First-principles data

1. Ga3 La4 Ni1 [No. 25]: r²SCAN σ_abs/V for a small spherical nanoparticle in water at λ = 400–700 nm 17 μm²/μm³, σ_abs/V for a small spherical nanoparticle in water at λ = 700–1350 nm 5.2 μm²/μm³
2. Pt1 Rh5 V2 [No. 38]: r²SCAN (remark: metallic, and in good metals electrons carry most of the heat) ratio of bulk to shear moduli (K/G) 2.10, longitudinal sound velocity v_L 6.07 km/s, shear wave velocity 3.28 km/s, average elastic wave velocity v_m 3.66 km/s, Debye temperature T_D 456 K, minimum lattice thermal conductivity 1.2 W/(m K)